Calculated properties

Within r²SCAN+U, MgTi3O6 (R-3) is found to have a calculated density of 4.03 g cm⁻³ and a decomposition energy ΔEd (compound minus competing phases) of 79 meV per atom.
Within DFT (r2SCAN), LiVO3 (C2/c) (remark: without LO-TO splitting) is found to have a maximum zone-center phonon frequency (no LO-TO splitting) of 987 1/cm.
Within r²SCAN+rVV10, Cs2PdI2Br2 (Pmm2) is found to have an energy above the convex hull of 54 meV per atom, a cohesive energy of 2.94 eV atom⁻¹, a calculated density of 4.18 g cm⁻³ and a formation energy per atom including spin-orbit coupling of -1.232 eV atom⁻¹.
Within PBEsol+DMFT, Cu2STe (P-4m2) is found to have a max. long-lived d moment (PM state) of 0.012 μB, a maximum short-time (τ = 0) d-shell moment of 0.422 μB and a mass enhancement factor of 1.010.
Y3Ag4Al4 (Immm) was studied in DFT (r2SCAN), where its 4d-projected electron count per Y site in the occupied bands equals 2.1, its DOS-weighted average of E − EF over occupied Y 4d states equals -2.02 eV, its 4d-projected electron count per Ag site in the occupied bands equals 9.7, its DOS-weighted average of E − EF over occupied Ag 4d states equals -5.34 eV, its 3p-projected electron count per Al site in the occupied bands equals 2.5 and its DOS-weighted average of E − EF over occupied Al 3p states equals -2.33 eV.
the SrZn2As2 (10-11) surface (P-3m1) (Zn-terminated, with As beneath) was studied in DFT (r2SCAN), where its directionally averaged tensile surface stress equals 0.4 N/m.
The (001) surface of Sc6GeS4 (Cmcm) (ending in half a plane of Sc over S and Sc) was studied in DFT (r2SCAN), where its γ_surf equals 1.2 J/m^2.
Within DFT (r2SCAN), Pd2Cu2Au5 (P-1) is found to have a volume-normalized absorption cross section of a small nanosphere in water (400–700 nm) of 23 μm²/μm³ and a volume-normalized absorption cross section of a small nanosphere in water (700–1350 nm) of 4.9 μm²/μm³.
Within DFT (r2SCAN), ZnSeO4 (Cmcm) is found to have a frequency of the highest polar LO mode of 952 1/cm.
Within DFT (r2SCAN), Re4S4Te3Se (R3m) ((0001) in-plane biaxial strain of +1%) is found to have a lowest zone-center optical phonon frequency (negative if imaginary) of 93.02 1/cm.
Within DFT (r2SCAN), a dilute Cu solute in MnP-type NiSi (Pnma) (remark: it replaces Ni) is found to have an enthalpy of solution at saturation of 0.59 eV and a misfit volume ΔV of 2.3 Å³ per solute atom.
Within r²SCAN+U, SrCoP2O7 (P21/c) (at 600 K) is found to have a median mean free path of heat-carrying phonons of 11 nm, a thermal-conductivity-weighted median phonon group velocity of 2.8 km/s and a median heat-carrier lifetime of 3.3 ps.
LaRh2GeBi (P4/nmm) was studied in DFT (r2SCAN), where its electric field gradient (EFG) Vzz at lanthanum nuclei equals -0.01 ×10²¹ V/m², its electric field gradient (EFG) Vzz at germanium nuclei equals -6.45 ×10²¹ V/m², its asymmetry parameter of the electric field gradient at Ge equals 0.00, its modulus of the germanium nuclear quadrupole coupling e²Qq/h equals 30.6 MHz, its highest Ge NQR frequency equals 5.10 MHz and its electric field gradient (EFG) Vzz at bismuth nuclei equals -5.75 ×10²¹ V/m².
Within DFT (PBEsol), Na2YBiSe4 (P2/m) (with the lattice vectors of Na2AcBiSe4) is found to have a theoretical band gap Eg of 1.4 eV.
In migration by the interstitial mechanism in Y3Al5O12 (Ia-3d) (garnet, charge +1) was studied in hybrid DFT (HSE06), where its migration barrier for 3D diffusion equals 0.47 eV.
Within HSE06+SOC, negative charge carriers (e⁻) in Ag3SeO3F3 (R3) is found to have an absolute Seebeck coefficient S(T = 300 K) at doping level N = 1e+18 cm⁻³ of -374 μV K⁻¹, an absolute Seebeck coefficient S(T = 300 K) at doping level N = 1e+19 cm⁻³ of -184 μV K⁻¹ and an absolute Seebeck coefficient S(T = 300 K) at doping level N = 1e+20 cm⁻³ of -59 μV K⁻¹.
Within LDA against the same mixture relaxed again, HfCo2Bi (Fm-3m) (compare: mixture) is found to have a LDA decomposition energy (compound minus competing-phase mixture) of 296 meV per atom.
Cr5Co (Cmmm) was studied in DFT (r2SCAN) (remark: not the ground state; doubtful), where its net magnetization equals 0.5 Bohr magnetons per atom.
Within DFT (r2SCAN), CaCuTeF (P4/nmm) is found to have an energy above the convex hull of 49 meV per atom, a cohesive energy of 4.33 eV atom⁻¹, a calculated density of 5.52 g cm⁻³ and a formation energy per atom including spin-orbit coupling of -2.047 eV atom⁻¹.
Within r²SCAN+rVV10, C34H24N6O10Zn2 (P-1) is found to have a G-modulus of 5.3 GPa, a Young modulus of 14.5 GPa, a ν of 0.37, a calculated density of 1.79 g cm⁻³, a bulk modulus −V(∂P/∂V) of 14.3 GPa and a universal anisotropy of 9.7.
Within MACE-MPA-0 (machine-learned potential), Zn7Se5Te2 (R3m) is found to have a VRH shear modulus G of 22.67 GPa, a Hill Young's modulus EH of 59.22 GPa, a C11 of 87.11 GPa, a C12 of 35.39 GPa, a C13 of 29.10 GPa and a C33 of 96.58 GPa.
Within hybrid DFT (HSE06), P_i diffusion in ZnSe (zinc-blende, charge state -1) (remark: this method missed its lab check) is found to have an activation energy for 3D migration of 0.78 eV.
Within DFT (r2SCAN), SrLa2Ga4 (Immm) is found to have an electric field gradient (EFG) Vzz at strontium nuclei of -0.63 ×10²¹ V/m², an asymmetry parameter of the electric field gradient at Sr of 0.41, a modulus of the strontium nuclear quadrupole coupling e²Qq/h of 4.68 MHz, a highest Sr NQR frequency of 0.768 MHz, an electric field gradient (EFG) Vzz at lanthanum nuclei of 1.15 ×10²¹ V/m² and an asymmetry parameter of the electric field gradient at La of 0.23.
Mg4Pt3Au (R-3m) was studied in DFT (r2SCAN), where its Fermi-level DOS including spin-orbit effects equals 0.34 per eV per atom.